DFT results

TiPSe (Immm)
functional: MS0
average volume per atom: 17 Å^3/atom